Computed values

r²SCAN predicts that TiLa2CaO6 [P21/c, #14] has a volume of the conventional unit cell (Z = 2) of 271.6 Å³. GGA-PBE predicts that YSbF8 [P42/mmc, #131] has a volume of the conventional unit cell of 415.6 Å³, a number of atoms in the cell of 20 and a volume per atom of 20.78 Å³. GGA-PBEsol predicts that V3Ti3C2N4 [P3m1, #156] has a volume of the conventional unit cell (12 atoms) of 108.0 Å³. SevenNet-0 (machine-learned potential) gives Ge3Bi2Se3Te3 [C2/m, #12] a volume of the conventional unit cell (Z = 2) of 653.8 Å³. r²SCAN gives Zn17Na2 [R-3m, #166] a volume of the conventional unit cell (hexagonal axes) of 894.9 Å³, a number of atoms in the cell of 57 and a volume per atom of 15.70 Å³. r²SCAN+rVV10 predicts that Cu2SrTe2 [P-3m1, #164] has a volume of the conventional unit cell (Z = 1) of 125.5 Å³. HSE predicts that D03 LaMg3 has a volume of the conventional unit cell (Z = 4) of 420.3 Å³. PBE+D3(BJ) predicts that NbWS4 [P-6m2] has a volume of the conventional unit cell of 108.0 Å³ and a number of formula units Z of 1.